First-principles data

With r²SCAN, we obtain for Ge2 Pd1 Zr1 (#129) (lattice fixed to that of ZrCoGe<sub>2</sub>) an average nearest-neighbour interatomic distance of 2.632 Å and an avg. NN distance at the Pd site (4 neighbors) of 2.551 Å.

Calculations on Hf5 N8 Sc3 (#166) with r²SCAN yield a plasma frequency of 6.73 eV, a root-mean-square Fermi velocity of 9.08 ×10⁵ m/s, a ρλ of 10.3 ×10⁻¹⁶ Ω m², a min. plasma freq. of 6.62 eV, a largest principal value of ω<sub>p</sub> of 6.79 eV and a best-axis ρλ of 10.1 ×10⁻¹⁶ Ω m².

Calculations on At6 Ga2 Pb1 (#146) with r2SCAN+rVV10 yield a first-neighbor distance r(Ga–Ga) of 2.40 Å, a Ga–At nearest-neighbor distance of 2.71 Å and a Pb–At nearest-neighbor distance of 3.33 Å.

Calculations on B1 H1 K1 O9 P2 Sc1 (#2) with r²SCAN yield a phonon cut-off frequency ν<sub>max</sub> of 3697 cm^-1, a highest LO phonon frequency at Γ of 3697 cm^-1, a DOS-weighted average phonon frequency ω<sub>av</sub> of 601 cm^-1, a Debye temperature from the first moment of the phonon density of states of 1152 K, a largest gap in the vibrational density of states (VDOS) of 2398 cm^-1 and an E<sub>ZPE</sub> of 111.7 meV atom⁻¹.

With r²SCAN, we obtain for CsZn2(BO3)F2 (R32) a Cs 5p PDOS per atom integrated over occupied states of 6.0, a mean energy of the filled cesium 5p states measured from the valence band edge of -5.79 eV, a Zn 3d PDOS per atom integrated over occupied states of 9.9, a mean energy of the filled zinc 3d states measured from the valence band edge of -3.80 eV, a B 2p PDOS per atom integrated over occupied states of 1.0 and a mean energy of the filled boron 2p states measured from the valence band edge of -4.58 eV.

Calculations on C3 S1 Se2 Y6 (#12) (at a pressure of 1.5 GPa) with MACE-MPA-0 (machine-learned potential) yield a lowest zone-centre optic mode frequency (negative when imaginary) of 114.7 cm^-1.

Calculations on Ag6 Br12 Re1 (#148) with r2SCAN+rVV10 yield a bulk resistivity times mean free path along the axis where the product is largest of 231 ×10⁻¹⁶ Ω m² and a degree of transport spin polarisation of 81 %.

Calculations on an In<sub>Co</sub> center in Ba2 Co1 O6 U1 (#225) (1 out of 4) with optB86b-vdW+U+SOC (remark: doubtful) yield an electronic density of states near the Fermi level (within about 0.4 eV) of 0.304 states/eV per atom.

With r²SCAN, we obtain for BaSrTa2O7 (Immm) an electron effective mass along [010] of 0.33 m₀ and a m<sub>e</sub>* along a of 0.34 m₀.

Calculations on a Ru(10-11) (P6<sub>3</sub>/mmc) contact on BaCu<sub>2</sub>O<sub>2</sub>(112) (I4<sub>1</sub>/amd) with r2SCAN+rVV10 with HSE06 band edges (remark: this method failed a lab check: a barrier's change between two metals on one substrate) yield an n-type Schottky barrier height of 0.93 eV and a p-type Schottky barrier height of 1.65 eV.

Calculations on Cs2 Fe1 Se2 (#72) with r2SCAN+rVV10 yield an electron DOS effective mass of 1.3 m₀, an effective density of states at the conduction band edge at 300 K of 3.8e+19 per cm³, an energy separation to the next conduction band of the same spin of 0.06 eV, a spin splitting between the conduction band edges of 0.67 eV, an effective mass (holes) of 33 m₀ and a m<sub>h</sub>* (DOS) of 15 m₀.

Calculations on Cl2 Ni2 O3 Te1 (#11) with r2SCAN+U+rVV10 yield a cell volume per atom of 16 A^3/atom.